Calculated properties

Calculations on InZrSe3 [R-3] with r2SCAN, without spin-orbit coupling, averaged at 300 K, over all directions yield a mean hole mass of 0.72 mₑ.